r2SCAN+rVV10 run on Al2SbSe4 [P4/nnc] finished: formation energy per atom = -0.79 eV per atom
r²SCAN run on Mg2HfPd9 [P4/mmm] finished: magnitude of C_Q(Hf) = 133 MHz, highest Hf NQR frequency = 28.4 MHz